PET-OMAD-S (machine-learned potential) predicts that Hf3NbAl2 (C2/m) has a volume of the conventional unit cell of 224.9 Å³ and a number of formula units Z of 2.